First-principles data

- MnFe2Co3 (P4/mmm): HISS net moment 14.52 μB/formula unit
- rhombohedral NaLuMn$_6$O$_8$ (R3): PBE+U total spin moment 0.00 μB/formula unit
- CrVO4-type indium phosphate: GGA-PBE magnetic moment 0.00 μB per formula unit
- orthorhombic NaAl$_2$F$_7$ (Cmcm): r2SCAN meta-GGA net magnetic moment 0.00 μB per formula unit
- rhombohedral Cs$_2$AuBr (R-3m): r²SCAN+rVV10 total spin moment 0.00 μB per formula unit
- orthorhombic Mo$_3$GaC$_2$ (Pmm2): r2SCAN meta-GGA magnetic moment 0.00 μB per formula unit
- rhombohedral B$_5$C$_3$N$_4$ (R-3m): r2SCAN meta-GGA total spin moment per formula unit 0.00 μB
- hexagonal InNi$_5$ (P-62m): r2SCAN meta-GGA (remark: another spin order may be lower) total spin moment 2.05 μB per formula unit
- CrRh3 (P63/mmc): r²SCAN+rVV10 (remark: other calculations of this phase find no net moment) net moment per formula unit 1.52 μB
- monoclinic Eu$_5$Ru$_2$O$_{12}$ (C2/m): r2SCAN meta-GGA net magnetic moment 0.00 μB/formula unit
- CuGe2N3 (Cmc21): r2SCAN meta-GGA net magnetic moment 0.00 μB per formula unit
- tetragonal MnFe$_2$CuN (P4/mmm): r2SCAN meta-GGA total magnetic moment 8.84 μB per formula unit